monoclinic NbPtS3Se (Pm)
functional: rVV10
unit cell volume: 121.7 Å³
number of atoms in the cell: 6

FeBiTe (P21/c)
functional: DFT (r2SCAN)
unit cell volume: 260.9 Å³
number of formula units Z: 4